Calculated properties

- Cs2CaBr4 [I4/mmm]: r2SCAN+rVV10 VB1–VB2 splitting 0.00 eV
- orthorhombic Na3AlSb2 [#72]: r2SCAN+rVV10 shifted to the HSE06 gap calculated offset of the absorption onset above the band gap 0.49 eV, direct-transition absorption onset at α = 10 × 10⁴ cm⁻¹ 2.15 eV, absorption coefficient at 589 nm from direct transitions 7.3 per μm, ideal solar conversion efficiency of a 0.5 micron thick PV cell without phonon-assisted absorption 18.8 %
- hexagonal WSi2 [#180]: r2SCAN B/G ratio 1.43, P-wave velocity VP 6.79 km s⁻¹, S-wave velocity VS 4.08 km s⁻¹, Debye-averaged speed of sound 4.51 km s⁻¹, Debye temperature θD 567 K, minimal lattice thermal conductivity (k_min) 1.5 W/(m·K) [experimental value: WSi2 (I4/mmm): Debye temperature = 715 K]
- monoclinic Pb2Mg(BO3)2 [#12]: r2SCAN E above hull 30 meV atom⁻¹, atomisation energy per atom 5.56 eV per atom, D_calc 7.09 g/cm^3, formation energy per atom including spin-orbit coupling -2.154 eV per atom